Computed values

[optB88-vdW] cubic WCd6 (No. 225): bulk modulus K = 86 GPa
[r2SCAN+rVV10] monoclinic C6H8ClCuN2 (No. 15): bulk modulus K = 18 GPa
[r2SCAN+U] monoclinic Mn(SeO3)2 (manganese(IV) selenite) (No. 14): bulk modulus K = 41 GPa
[DFT (PBEsol)] tetragonal CdHg4Se5 (No. 82): bulk modulus K = 52 GPa
[PET-MAD-S 1.6 (machine-learned potential)] tetragonal TiMoN (No. 129): bulk modulus K = 238 GPa
[DFT (r2SCAN)] rhombohedral Ti4C3P (No. 166): bulk modulus K = 221 GPa
[DFT (r2SCAN)] orthorhombic BaPt2Sn (No. 59): bulk modulus K = 63 GPa
[DFT (r2SCAN)] tetragonal YMn2Si2C (No. 123): bulk modulus K = 124 GPa